Calculated properties

NaSr3NbO6 in R-3c, at 300 K by r2SCAN -> cubic forces at classical thermal displacements percent of harmonic 17, four phonon percent of heat carrying phonons scattering 6, tunnelling percent of conductivity 12
monoclinic Mg₂Si₂AsP₃ in C2, no. 5, T = 300 K by r2SCAN -> cubic forces at classical thermal displacements percent of harmonic 17, four phonon percent of heat carrying phonons scattering 6, tunnelling percent of conductivity 1
monoclinic Ba₃In₂As₄ in C2/m, no. 12, T = 300 K by r2SCAN+rVV10 -> cubic forces at classical thermal displacements percent of harmonic 22, four phonon percent of heat carrying phonons scattering 10, tunnelling percent of conductivity 6
CaY2S4 in Fd-3m, at 300 K by r2SCAN+rVV10 -> cubic forces at classical thermal displacements percent of harmonic 19, four phonon percent of heat carrying phonons scattering 7, tunnelling percent of conductivity 6
orthorhombic SnB₄O₇ in Pmn2₁, no. 31, T = 300 K by r2SCAN -> cubic forces at classical thermal displacements percent of harmonic 10, four phonon percent of heat carrying phonons scattering 7, tunnelling percent of conductivity 7
2H-YCuO₂ in P6₃/mmc, no. 194, T = 300 K by r2SCAN -> cubic forces at classical thermal displacements percent of harmonic 19, four phonon percent of heat carrying phonons scattering 13, tunnelling percent of conductivity 1
ε-NiIn in P6/mmm, at 600 K by r2SCAN -> cubic forces at classical thermal displacements percent of harmonic 27, four phonon percent of heat carrying phonons scattering 15, tunnelling percent of conductivity 7
monoclinic LiRhS₄ in P2₁/c, no. 14, T = 600 K by r2SCAN -> cubic forces at classical thermal displacements percent of harmonic 21, four phonon percent of heat carrying phonons scattering 9, tunnelling percent of conductivity 3